Computed values

IrCoY2 (Fm-3m, no. 225) by r²SCAN => 400–700 nm absorption cross section per volume of a sphere in water in the small-particle limit 16 μm²/μm³, 700–1350 nm absorption cross section per volume of a sphere in water in the small-particle limit 5.5 μm²/μm³
PdBa2 (P63mc, no. 186) by r²SCAN+rVV10 => 400–700 nm absorption cross section per volume of a sphere in water in the small-particle limit 32 μm²/μm³, 700–1350 nm absorption cross section per volume of a sphere in water in the small-particle limit 11 μm²/μm³
quaternary Heusler VFeCoAl (F-43m) by r²SCAN => 400–700 nm absorption cross section per volume of a sphere in water in the small-particle limit 8.0 μm²/μm³, 700–1350 nm absorption cross section per volume of a sphere in water in the small-particle limit 3.3 μm²/μm³
Ca2Pt4Zn3In (P-4m2) by r²SCAN => 400–700 nm absorption cross section per volume of a sphere in water in the small-particle limit 23 μm²/μm³, 700–1350 nm absorption cross section per volume of a sphere in water in the small-particle limit 4.4 μm²/μm³
AuPtBa2 (Fm-3m, no. 225) by r²SCAN => 400–700 nm absorption cross section per volume of a sphere in water in the small-particle limit 14 μm²/μm³, 700–1350 nm absorption cross section per volume of a sphere in water in the small-particle limit 15 μm²/μm³
Ga4Pt2Pd2Sr3 (P-3m1, no. 164) by r²SCAN => 400–700 nm absorption cross section per volume of a sphere in water in the small-particle limit 30 μm²/μm³, 700–1350 nm absorption cross section per volume of a sphere in water in the small-particle limit 7.6 μm²/μm³
Ru5Nb2ScB2 (Cmmm, no. 65) by r²SCAN => 400–700 nm absorption cross section per volume of a sphere in water in the small-particle limit 6.7 μm²/μm³, 700–1350 nm absorption cross section per volume of a sphere in water in the small-particle limit 2.4 μm²/μm³
MnZr6Ge2 (P-62m, no. 189) by r²SCAN => 400–700 nm absorption cross section per volume of a sphere in water in the small-particle limit 15 μm²/μm³, 700–1350 nm absorption cross section per volume of a sphere in water in the small-particle limit 4.8 μm²/μm³
GaNi2Si (P4/mmm, no. 123) by r²SCAN => 400–700 nm absorption cross section per volume of a sphere in water in the small-particle limit 18 μm²/μm³, 700–1350 nm absorption cross section per volume of a sphere in water in the small-particle limit 6.4 μm²/μm³
Pd4Ag3Au2 (C2/m) by r²SCAN => 400–700 nm absorption cross section per volume of a sphere in water in the small-particle limit 20 μm²/μm³, 700–1350 nm absorption cross section per volume of a sphere in water in the small-particle limit 5.4 μm²/μm³
Y3PdIn3Ge2 (P-62m) by r²SCAN => 400–700 nm absorption cross section per volume of a sphere in water in the small-particle limit 12 μm²/μm³, 700–1350 nm absorption cross section per volume of a sphere in water in the small-particle limit 4.6 μm²/μm³
Sc8SnS4 (I4/m) by r²SCAN => 400–700 nm absorption cross section per volume of a sphere in water in the small-particle limit 22 μm²/μm³, 700–1350 nm absorption cross section per volume of a sphere in water in the small-particle limit 7.7 μm²/μm³
BiZnMg14 (P-6m2, no. 187) by r²SCAN => 400–700 nm absorption cross section per volume of a sphere in water in the small-particle limit 6.0 μm²/μm³, 700–1350 nm absorption cross section per volume of a sphere in water in the small-particle limit 1.6 μm²/μm³
2H-NbTe2 (P63/mmc) by r²SCAN+rVV10 => 400–700 nm absorption cross section per volume of a sphere in water in the small-particle limit 8.1 μm²/μm³, 700–1350 nm absorption cross section per volume of a sphere in water in the small-particle limit 4.5 μm²/μm³
Ga2Cu2Sc (P4/nmm, no. 129) by r²SCAN => 400–700 nm absorption cross section per volume of a sphere in water in the small-particle limit 18 μm²/μm³, 700–1350 nm absorption cross section per volume of a sphere in water in the small-particle limit 5.5 μm²/μm³
CaCu2In9 (I41/amd) by r²SCAN => 400–700 nm absorption cross section per volume of a sphere in water in the small-particle limit 7.7 μm²/μm³, 700–1350 nm absorption cross section per volume of a sphere in water in the small-particle limit 1.9 μm²/μm³
Mn2NdBaO5 (P4/mmm, no. 123) by r²SCAN+U => 400–700 nm absorption cross section per volume of a sphere in water in the small-particle limit 2.1 μm²/μm³, 700–1350 nm absorption cross section per volume of a sphere in water in the small-particle limit 18 μm²/μm³
Bi3Pt4CaBa2 (P-4m2, no. 115) by r²SCAN+rVV10 => 400–700 nm absorption cross section per volume of a sphere in water in the small-particle limit 18 μm²/μm³, 700–1350 nm absorption cross section per volume of a sphere in water in the small-particle limit 6.9 μm²/μm³
SnIn3Pt4La2 (P-4m2, no. 115) by r²SCAN => 400–700 nm absorption cross section per volume of a sphere in water in the small-particle limit 24 μm²/μm³, 700–1350 nm absorption cross section per volume of a sphere in water in the small-particle limit 5.7 μm²/μm³
Ga2IrSc (P21/m, no. 11) by r²SCAN => 400–700 nm absorption cross section per volume of a sphere in water in the small-particle limit 18 μm²/μm³, 700–1350 nm absorption cross section per volume of a sphere in water in the small-particle limit 5.6 μm²/μm³
ordered SrAu2Sn1.5Ge0.5 (P-4m2, no. 115) by r²SCAN => 400–700 nm absorption cross section per volume of a sphere in water in the small-particle limit 22 μm²/μm³, 700–1350 nm absorption cross section per volume of a sphere in water in the small-particle limit 5.8 μm²/μm³
RuIrTe4 (P2/m) by r²SCAN => 400–700 nm absorption cross section per volume of a sphere in water in the small-particle limit 7.4 μm²/μm³, 700–1350 nm absorption cross section per volume of a sphere in water in the small-particle limit 3.1 μm²/μm³
FeCoP (P4/nmm) by r²SCAN => 400–700 nm absorption cross section per volume of a sphere in water in the small-particle limit 11 μm²/μm³, 700–1350 nm absorption cross section per volume of a sphere in water in the small-particle limit 2.8 μm²/μm³
Sc2Pd2In (Immm) by r²SCAN => 400–700 nm absorption cross section per volume of a sphere in water in the small-particle limit 18 μm²/μm³, 700–1350 nm absorption cross section per volume of a sphere in water in the small-particle limit 7.2 μm²/μm³